First-principles data

Within PBEsol+DMFT, Pd5In (R32) (on the lattice of Ag5In) is found to have a Sommerfeld coefficient of 7.716 mJ/(mol K²). AlCo2Ta (P4/mmm) was studied in PET-OMAD-S (machine-learned potential), where its softest optical mode frequency at q = 0 (negative if unstable) equals 132.5 cm-1, its mean linear expansion coefficient α at 300 K equals 8.761 ppm/K, its average Grüneisen parameter at 300 K equals 1.747, its constant-pressure heat capacity at 300 K equals 91.64 J/(mol K) and its third-law entropy at 298.15 K equals 112.80 J/(mol K). Within PBEsol+DMFT, a CoIr2(001) slab (I4/mmm) (film 10.9 angstroms in thickness) is found to have a Sommerfeld coefficient of 16.137 mJ/(mol K²). CaPd5Bi2 (Immm) was studied in DFT-r2SCAN, where its energy above the convex hull equals 48 meV/atom, its cohesive energy per atom equals 3.80 eV atom⁻¹, its density of states at the Fermi level equals 0.47 per eV per atom, its γ_bare equals 8.88 mJ/(mol K²), its crystallographic density D_x equals 10.2 g cm⁻³ and its formation energy per atom including spin-orbit coupling equals -0.369 eV atom⁻¹. ScWGe2 (Pbam) was studied in PET-OMat, harmonic, at constant volume, on a structure that the potential relaxed and DFT didn't, where its harmonic heat capacity at 298 K by a learned potential equals 94.0 J/(mol K). Within r2SCAN+rVV10, Hf3S8Sr2 (C2/m) is found to have a heat capacity at constant volume (50 K) of 87 J/(mol K), a heat capacity at constant volume (100 K) of 182 J/(mol K), a heat capacity at constant volume (200 K) of 270 J/(mol K), a heat capacity at constant volume (298 K) of 298 J/(mol K), a heat capacity at constant volume (600 K) of 317 J/(mol K) and a heat capacity at constant volume (1000 K) of 321 J/(mol K). Within DFT-r2SCAN, Ag2GePd6 (P-62m) is found to have an energy above the convex hull of 64 meV/atom, a cohesive energy per atom of 3.97 eV atom⁻¹, a density of states at the Fermi level of 0.33 per eV per atom, a γ_bare of 7.02 mJ/(mol K²) and a crystallographic density D_x of 11.03 g cm⁻³. Co2Ru (Immm) was studied in PBEsol+DMFT, where its Sommerfeld coefficient equals 11.739 mJ/(mol K²). Co2GaNi9 (P4/mmm) was studied in DFT-r2SCAN, where its energy above the convex hull equals 18 meV/atom, its cohesive energy per atom equals 4.60 eV atom⁻¹, its density of states at the Fermi level equals 0.73 per eV per atom, its γ_bare equals 20.8 mJ/(mol K²) and its crystallographic density D_x equals 9.19 g cm⁻³. Within r2SCAN+rVV10, antifluorite ORb2 is found to have a vib. entropy (50 K) of 20.7 J/(mol K), a vib. entropy (100 K) of 51.6 J/(mol K), a vib. entropy (200 K) of 95.4 J/(mol K), a vib. entropy (298 K) of 123.3 J/(mol K), a vib. entropy (600 K) of 174.6 J/(mol K) and a vib. entropy (1000 K) of 212.4 J/(mol K). Sc6RhAl5 (Cmmm) was studied in DFT-r2SCAN, where its energy above the convex hull equals 41 meV/atom, its cohesive energy per atom equals 4.52 eV atom⁻¹, its density of states at the Fermi level equals 0.35 per eV per atom, its γ_bare equals 9.8 mJ/(mol K²) and its crystallographic density D_x equals 3.74 g cm⁻³. Within a learned potential, harmonic, at constant volume, without any electrons' part, on a structure that the potential relaxed and DFT didn't, Ca2LiN2Ni (Pmmm) is found to have a harmonic heat capacity at 298 K by a learned potential of 119.4 J/(mol K).